DFT results

Formula; Space group; System; Method; Remark; Result
Si-I; -; defect pair of Te at a substitutional site and Ge at a substitutional site (Te(Si)–Ge(Si)); HSE; -; "complex binding energy ((Ge(Si)–Te(Si))[2+] from Ge(Si)[0] + Te(Si)[2+], isolated defects minus complex) 0.07 eV; complex binding energy ((Ge(Si)–Te(Si))[+] from Ge(Si)[0] + Te(Si)[+], isolated defects minus complex) 0.05 eV; complex binding energy ((Ge(Si)–Te(Si))[0] from Ge(Si)[0] + Te(Si)[0], isolated defects minus complex) 0.04 eV"
α-Al2O3; R-3c; Cl on O's site next to N on O's site; HSE; "Cl_O–N_O(+4) may not be converged; the host may rearrange around Cl_O–N_O(+4)"; complex binding energy ((Cl(O)–N(O))[4+] from Cl(O)[+] + N(O)[3+], isolated defects minus complex) -0.47 eV
B1 MgO; -; defect pair of an Al atom occupying a Mg lattice site and an Al atom occupying a Mg lattice site (Al(Mg)–Al(Mg)); HSE; -; "complex binding energy (Fermi level at the valence band maximum, isolated defects minus complex) -0.38 eV; complex binding energy (Fermi level in the middle of the gap, isolated defects minus complex) -0.38 eV; complex binding energy (Fermi level at the conduction band minimum, isolated defects minus complex) -0.38 eV; complex binding energy (neutral pair from neutral constituents, isolated defects minus complex) -0.38 eV"
diamond-cubic Ge; -; defect pair of a Ge vacancy and Ga at a substitutional site (V(Ge)–Ga(Ge)); HSE; -; "complex binding energy (Fermi level at the valence band maximum, isolated defects minus complex) 0.71 eV; complex binding energy (Fermi level in the middle of the gap, isolated defects minus complex) 0.33 eV; complex binding energy (Fermi level at the conduction band minimum, isolated defects minus complex) -0.08 eV; complex binding energy (neutral pair from neutral constituents, isolated defects minus complex) 0.71 eV"
monoclinic HfO2; P2_1/c, No. 14; defect pair of an interstitial N atom and a Ti atom occupying a Hf lattice site (N(i)–Ti(Hf)); HSE; "a lower state of Ti_Hf–N_i(-4) may be missing; Ti_Hf–N_i can rearrange into a lower defect; N_i(-3) can rearrange into a lower defect; the host may rearrange around N_i(-3); N_i can rearrange into a lower defect"; complex binding energy (Fermi level at the conduction band minimum, isolated defects minus complex) -0.61 eV
ZrHfO4; Pc, No. 7; defect pair of a W atom occupying a Hf lattice site and a Sc atom occupying a Hf lattice site (W(Hf)–Sc(Hf)), modeled as an ordered alloy; HSE; -; "complex binding energy (Fermi level in the middle of the gap, isolated defects minus complex) 0.42 eV; complex binding energy (neutral pair from neutral constituents, isolated defects minus complex) 2.95 eV"
zinc-blende SiGe; F-43m, No. 216; defect pair of an As atom occupying a Si lattice site and an As atom occupying a Si lattice site (As(Si)–As(Si)), modeled as an ordered alloy; HSE; As_Si–As_Si can rearrange into a lower defect; complex binding energy ((As(Si)–As(Si))[+] from As(Si)[+] + As(Si)[+] + e⁻, isolated defects minus complex) -0.09 eV
monoclinic ZrO2; P2_1/c, No. 14; defect pair of an Al atom occupying a Zr lattice site and an Al atom occupying a Zr lattice site (Al(Zr)–Al(Zr)); PBE0; -; "complex binding energy ((Al(Zr)–Al(Zr))[0] from Al(Zr)[0] + Al(Zr)[0], isolated defects minus complex) 1.88 eV; complex binding energy ((Al(Zr)–Al(Zr))[2−] from Al(Zr)[−] + Al(Zr)[−], isolated defects minus complex) 0.07 eV"
Si2N2O; Cmc2_1, No. 36; defect pair of a Si vacancy and an O vacancy (V(Si)–V(O)); PBE0; "the host may rearrange around v_Si(-2); v_Si can rearrange into a lower defect"; complex binding energy ((V(O)–V(Si))[2−] from V(O)[0] + V(Si)[2−], isolated defects minus complex) 2.98 eV